Calculated properties

monoclinic Sc$_{2}$GeTe$_{4}$ [C2/m] by r2SCAN + spin-orbit coupling (remark: The undoped crystal's own electrons and holes change the coefficient by 10 μV/K or more up to 10¹⁹ per cm³ at 600 K and up to 10²⁰ at 900 K, and the second set's often at heavier doping and lower temperature too. Those values, of which some even have their sign reversed, hang on the gap, and on giving electrons and holes the same relaxation time. r2SCAN usually makes a gap too narrow. HSE06 gives these bands a gap of 0.66 eV) → undoped Seebeck coefficient (300 K) -198 μV/K, undoped Seebeck coefficient (600 K) -115 μV/K, undoped Seebeck coefficient (900 K) -78 μV/K
TiTeSe4 [Imma] by r2SCAN + spin-orbit coupling (remark: The undoped crystal's own electrons and holes change the coefficient by 10 μV/K or more up to 10¹⁸ per cm³ at 300 K, up to 10¹⁹ at 600 K and up to 10²⁰ at 900 K, and the second set's often at heavier doping and lower temperature too. Those values hang on the gap, and on giving electrons and holes the same relaxation time. r2SCAN usually makes a gap too narrow. HSE06 gives these bands a gap of 0.45 eV) → undoped Seebeck coefficient (c, 300 K) 330 μV/K, undoped Seebeck coefficient (c, 600 K) 213 μV/K, undoped Seebeck coefficient (c, 900 K) 190 μV/K
Cu2HgSiTe2S2 [C2] by r2SCAN + spin-orbit coupling (remark: The undoped crystal's own electrons and holes change the coefficient by 10 μV/K or more up to 10¹⁸ per cm³ at 600 K and up to 10¹⁹ at 900 K, and the second set's often at heavier doping and lower temperature too. Those values, of which some even have their sign reversed, hang on the gap, and on giving electrons and holes the same relaxation time. r2SCAN usually makes a gap too narrow. HSE06 gives these bands a gap of 0.96 eV) → undoped Seebeck coefficient (300 K) -268 μV/K, undoped Seebeck coefficient (600 K) -186 μV/K, undoped Seebeck coefficient (900 K) -160 μV/K
rhombohedral TeSe$_{2}$ [R$\bar{3}$m] by HSE06 + spin-orbit coupling → undoped Seebeck coefficient (a, 300 K) -309 μV/K, undoped Seebeck coefficient (a, 600 K) -151 μV/K, undoped Seebeck coefficient (a, 900 K) -102 μV/K, undoped Seebeck coefficient (c, 300 K) 34 μV/K, undoped Seebeck coefficient (c, 600 K) 114 μV/K, undoped Seebeck coefficient (c, 900 K) 156 μV/K
trigonal SrBa$_{2}$Te$_{3}$ [P$\bar{3}$m1] by r2SCAN + spin-orbit coupling → undoped Seebeck coefficient (a, 900 K) -319 μV/K
orthorhombic SnAg$_{2}$TeS$_{2}$ [Imm2] by r2SCAN + spin-orbit coupling (remark: The undoped crystal's own electrons and holes change the coefficient by 10 μV/K or more up to 10¹⁹ per cm³ at 600 K and up to 10¹⁹ at 900 K, and the second set's often at heavier doping and lower temperature too. Those values, of which some even have their sign reversed, hang on the gap, and on giving electrons and holes the same relaxation time. r2SCAN usually makes a gap too narrow. HSE06 gives these bands a gap of 0.94 eV) → undoped Seebeck coefficient (c, 300 K) -459 μV/K, undoped Seebeck coefficient (c, 600 K) -219 μV/K, undoped Seebeck coefficient (c, 900 K) -143 μV/K
trigonal Zr$_{2}$N$_{2}$S [P$\bar{3}$m1] by HSE06 + spin-orbit coupling → undoped Seebeck coefficient (a, 900 K) -326 μV/K, undoped Seebeck coefficient (c, 900 K) 278 μV/K
rhombohedral Al$_{4}$ZnAs$_{4}$Se [R3m] by r2SCAN + spin-orbit coupling → undoped Seebeck coefficient (a, 900 K) -449 μV/K, undoped Seebeck coefficient (c, 900 K) -802 μV/K
trigonal AlSiTe$_{3}$ [P$\bar{3}$1m] by r2SCAN + spin-orbit coupling (remark: The undoped crystal's own electrons and holes change the coefficient by 10 μV/K or more up to 10¹⁸ per cm³ at 900 K, and the second set's often at heavier doping and lower temperature too. Those values hang on the gap, and on giving electrons and holes the same relaxation time. r2SCAN usually makes a gap too narrow. HSE06 gives these bands a gap of 1.47 eV) → undoped Seebeck coefficient (a, 600 K) -164 μV/K, undoped Seebeck coefficient (a, 900 K) -309 μV/K, undoped Seebeck coefficient (c, 600 K) -640 μV/K, undoped Seebeck coefficient (c, 900 K) -304 μV/K
monoclinic Mo$_{2}$InCuO$_{8}$ [C2/c] by HSE06 + spin-orbit coupling → undoped Seebeck coefficient (best conducting, 600 K) -84 μV/K, undoped Seebeck coefficient (best conducting, 900 K) -114 μV/K, undoped Seebeck coefficient (second, 600 K) -896 μV/K, undoped Seebeck coefficient (second, 900 K) -632 μV/K, undoped Seebeck coefficient (third, 600 K) -17 μV/K, undoped Seebeck coefficient (third, 900 K) -42 μV/K
trigonal Mg$_{5}$SrSb$_{4}$ [P$\bar{3}$m1] by r2SCAN + spin-orbit coupling (remark: The undoped crystal's own electrons and holes change the coefficient by 10 μV/K or more up to 10¹⁸ per cm³ at 600 K and up to 10¹⁹ at 900 K, and the second set's often at heavier doping and lower temperature too. Those values hang on the gap, and on giving electrons and holes the same relaxation time. r2SCAN usually makes a gap too narrow. HSE06 gives these bands a gap of 0.71 eV) → undoped Seebeck coefficient (a, 600 K) -448 μV/K, undoped Seebeck coefficient (a, 900 K) -332 μV/K, undoped Seebeck coefficient (c, 600 K) 461 μV/K, undoped Seebeck coefficient (c, 900 K) 311 μV/K
LaAs2P3 [P21/m] by r2SCAN + spin-orbit coupling (remark: The undoped crystal's own electrons and holes change the coefficient by 10 μV/K or more up to 10²⁰ per cm³ at 300 K, up to 10²⁰ at 600 K and up to 10²⁰ at 900 K, and the second set's often at heavier doping and lower temperature too. Those values, of which some even have their sign reversed, hang on the overlap, and on giving electrons and holes the same relaxation time. r2SCAN can close a real gap. HSE06 gives these bands a gap of 0.09 eV) → undoped Seebeck coefficient (third, 300 K) -46 μV/K, undoped Seebeck coefficient (third, 600 K) -75 μV/K, undoped Seebeck coefficient (third, 900 K) -92 μV/K
BaZnSbF [P4/nmm] by r2SCAN + spin-orbit coupling (remark: The undoped crystal's own electrons and holes change the coefficient by 10 μV/K or more up to 10²⁰ per cm³ at 300 K, up to 10²⁰ at 600 K and up to 10²¹ at 900 K, and the second set's often at heavier doping and lower temperature too. Those values, of which some even have their sign reversed, hang on the overlap, and on giving electrons and holes the same relaxation time. r2SCAN can close a real gap) → undoped Seebeck coefficient (300 K) -7 μV/K, undoped Seebeck coefficient (900 K) 4 μV/K
trigonal Ag$_{2}$CaBaP$_{2}$ [P$\bar{3}$m1] by r2SCAN + spin-orbit coupling (remark: The undoped crystal's own electrons and holes change the coefficient by 10 μV/K or more up to 10¹⁹ per cm³ at 600 K and up to 10¹⁹ at 900 K, and the second set's often at heavier doping and lower temperature too. Those values hang on the gap, and on giving electrons and holes the same relaxation time. r2SCAN usually makes a gap too narrow. HSE06 gives these bands a gap of 0.55 eV) → undoped Seebeck coefficient (300 K) 234 μV/K, undoped Seebeck coefficient (600 K) 132 μV/K, undoped Seebeck coefficient (900 K) 93 μV/K
tetragonal Zn$_{2}$GeSiP$_{4}$ [I$\bar{4}$] by r2SCAN + spin-orbit coupling → undoped Seebeck coefficient (a, 900 K) 229 μV/K, undoped Seebeck coefficient (c, 900 K) 34 μV/K
PtS [P42/mmc] by r2SCAN + spin-orbit coupling (remark: The undoped crystal's own electrons and holes change the coefficient by 10 μV/K or more up to 10¹⁸ per cm³ at 600 K and up to 10¹⁹ at 900 K, and the second set's often at heavier doping and lower temperature too. Those values, of which some even have their sign reversed, hang on the gap, and on giving electrons and holes the same relaxation time. r2SCAN usually makes a gap too narrow. HSE06 gives these bands a gap of 1.48 eV) → undoped Seebeck coefficient (a, 600 K) 136 μV/K, undoped Seebeck coefficient (a, 900 K) 55 μV/K, undoped Seebeck coefficient (c, 600 K) -621 μV/K, undoped Seebeck coefficient (c, 900 K) -466 μV/K